DFT results

We ran r²SCAN on tetragonal CuIr₂Al₄ in #123 and found that its unit cell volume (14 atoms) is 206.8 Å³ and its volume per atom is 14.77 Å³.
We ran r²SCAN on monoclinic Cs₃RbSn₄Bi₄ in #8 and found that its unit cell volume is 1041 Å³, its number of formula units Z is 2 and its volume per atom is 43.36 Å³.
We ran HSE on rhombohedral ScCd₃AlO₆ in #160 and found that its unit cell volume (hexagonal axes) is 439.8 Å³, its number of formula units Z is 3 and its volume per atom is 13.33 Å³.
We ran HSE06+D3 on TaNi3 in P21/m and found that its unit cell volume is 183.5 Å³, its number of formula units Z is 4 and its volume per atom is 11.47 Å³.
When wurtzite MgO is calculated with SCAN, the unit cell volume is 46.61 Å³, the number of atoms in the cell is 4 and the volume per atom is 11.65 Å³.
When tetragonal BaTeS₂ in #113 is calculated with r²SCAN, the unit cell volume (8 atoms) is 221.1 Å³.
When antifluorite Rb₂Se is calculated with PBE+D3(BJ), the unit cell volume (Z = 4) is 514.8 Å³.
When monoclinic YGaO₃ in #12 is calculated with PET-MAD-S 1.6 (machine-learned potential), the unit cell volume is 270.1 Å³, the number of formula units Z is 4 and the volume per atom is 13.50 Å³.
We ran r²SCAN on tetragonal ZnCdHg₂Te₄ in #111 and found that its unit cell volume is 268.5 Å³, its number of atoms in the cell is 8 and its volume per atom is 33.56 Å³.
When cubic CsPbF3 in Pm-3m is calculated with CHGNet 0.3.0+D3(BJ) (machine-learned potential), the unit cell volume is 115.0 Å³ and the number of formula units Z is 1.
When orthorhombic Y₂(SO₄)₃ in #60 is calculated with r²SCAN, the unit cell volume is 1107 Å³, the number of formula units Z is 4 and the volume per atom is 16.28 Å³.
When rhombohedral NaLiMgCoF₆ in #146 is calculated with HSE, the unit cell volume (hexagonal axes, Z = 3) is 335.3 Å³ and the volume per atom is 11.18 Å³.
We ran r²SCAN on tetragonal Ni₃Cu₆Ag₂Au₂Al₆ in #139 and found that its unit cell volume (38 atoms) is 501.2 Å³.
We ran r2SCAN+rVV10 on monoclinic SnF₄ in #14 and found that its unit cell volume (10 atoms) is 134.0 Å³.
When ScIn5S4 in P2/m is calculated with r2SCAN+rVV10, the unit cell volume is 2046 Å³ and the number of atoms in the cell is 80.
When K2NiF4-type K₂ZnF₄ is calculated with GGA-PBEsol, the unit cell volume is 214.9 Å³, the number of atoms in the cell is 14 and the volume per atom is 15.35 Å³.
When YInO3 in Pnma is calculated with r²SCAN, the unit cell volume (20 atoms) is 258.6 Å³ and the volume per atom is 12.93 Å³.
When tetragonal BeZnSi₂Bi₄ in #82 is calculated with PET-MAD-S 1.6 (machine-learned potential), the unit cell volume is 464.2 Å³ and the number of formula units Z is 2.
When monoclinic HgIn₂PbI₂Cl₂ in #8 is calculated with r²SCAN, the unit cell volume (16 atoms) is 561.5 Å³.
We ran r²SCAN on CsAl2Hf2F15 in C2 and found that its unit cell volume (40 atoms) is 600.8 Å³.
When HfTi3O8 in P-4m2 is calculated with GGA-PBE, the unit cell volume (12 atoms) is 147.8 Å³ and the volume per atom is 12.32 Å³.
We ran PET-OMat-S (machine-learned potential) on tetragonal TaW₆Nb in #123 and found that its unit cell volume is 132.7 Å³ and its number of formula units Z is 1.
We ran r2SCAN+rVV10 on rhombohedral Ca₂CoRuO₆ in #148 and found that its unit cell volume (hexagonal axes) is 319.2 Å³ and its number of formula units Z is 3.
We ran r²SCAN on InAlTiGeO6 in C2 and found that its unit cell volume (Z = 4) is 798.4 Å³.